{"formula": "YbTe", "sg": "Fm-3m, No. 225", "xc": "PBE0", "volume of the conventional unit cell (8 atoms) [Å³]": 262.2}
{"formula": "ZnHgCd4S6", "sg": "P3m1, No. 156", "xc": "r2SCAN+SOC", "volume of the conventional unit cell (Z = 1) [Å³]": 293.4}